Within r2SCAN with HSE06 band edges, W-site Ni (NiW) in Ca3O6W (R-3) (Wyckoff site 3a, x = 0, y = 0, z = 0) is found to have a photoluminescence linewidth at room temperature for recombination of a conduction-band electron with the defect in charge state -1 of 0.59 eV.
Ta(110) in contact with rhombohedral oxyfluoride-structured YOF(0001) was studied in r2SCAN+rVV10 with HSE06 band edges, where its electron barrier height equals 2.59 eV.
Within r²SCAN, Na2W4O13 (P-1) is found to have a principal component of the electric field gradient at the sodium site of 0.61 ×10²¹ V/m², an EFG asymmetry (Na) of 0.85, an unsigned quadrupole coupling constant (QCC) of Na of 1.53 MHz and a highest nuclear quadrupole resonance frequency of sodium of 0.854 MHz.
CeScSi (I4/mmm) (-2% biaxial strain in the (001) plane) was studied in SevenNet-0 (machine-learned potential), where its minimum optical phonon frequency ω_min at the Γ point (imaginary modes negative) equals 63.17 cm⁻¹.
Within r2SCAN+rVV10, Cl3H3NSc (P-1) is found to have a G of 6.7 GPa, a Young's modulus E of 17.7 GPa, a Poisson's ratio of 0.32, a ρ_calc of 2.11 g/cm^3, a bulk modulus −V(∂P/∂V) of 15.8 GPa and a universal anisotropy index (5G_V/GR + KV/KR − 6) of 3.3.
Within LDA, YClBr2 (C2/m) (+2.25% biaxial strain in the (001) plane, other dimensions held) is found to have a minimum optical phonon frequency ω_min at the Γ point (imaginary modes negative) of 36.01 cm⁻¹.
Within r2SCAN shifted to the HSE06 gap, CsRhS2 (R-3m) is found to have a calculated excess of the optical onset over the energy gap of 0.20 eV, an E_onset (direct absorption, α = 10/μm) of 2.58 eV, an α_dir(589 nm) of 0.00 per μm and a photovoltaic efficiency limit of a 0.5 μm film from direct optical transitions of 14.3 %.
Cr2MnV (Immm) was studied in r²SCAN, where its principal component of the electric field gradient at the vanadium site equals -1.96 ×10²¹ V/m², its EFG asymmetry (V) equals 0.48, its unsigned quadrupole coupling constant (QCC) of V equals 2.47 MHz, its highest nuclear quadrupole resonance frequency of vanadium equals 0.517 MHz, its principal component of the electric field gradient at the chromium site equals 0.15 ×10²¹ V/m² and its EFG asymmetry (Cr) equals 0.18.
Within r2SCAN+U, Sr2AgCuF8 (P-1) is found to have a principal component of the electric field gradient at the copper site of -15.2 ×10²¹ V/m², an EFG asymmetry (Cu) of 0.11, an unsigned quadrupole coupling constant (QCC) of Cu of 81.0 MHz and a highest nuclear quadrupole resonance frequency of copper of 40.6 MHz.
gaspéite (CNiO3) was studied in r2SCAN+U and HSE06, where its total (electronic + ionic) dielectric constant equals 6.5.
Within HSE06, CrCsF6Mo (C2/c) is found to have a largest absolute integrated magnetization in any Cr atomic sphere of 3.17 μ_B and a largest absolute integrated magnetization in any Mo atomic sphere of 1.70 μ_B.
Within r²SCAN, HfZrN2 (R-3m) is found to have a G of 161 GPa and a Young's modulus E of 404 GPa.